{"formula": "Nb₂Ni₃Se₈", "sg": "#55", "case": "temperature: 300, bands: hse06, carriers: electrons, doping: 19", "xc": "strained cells' levels (r²SCAN, without spin-orbit coupling)", "electron DP constant [eV]": 1.8}
{"formula": "Ag2MgSiSe3S", "sg": "Cm", "xc": "strained cells' levels (r²SCAN, without spin-orbit coupling)", "electron DP constant [eV]": 4.6}
{"formula": "CdTe", "xc": "strained cells' levels (r²SCAN, without spin-orbit coupling)", "electron DP constant [eV]": 5.3}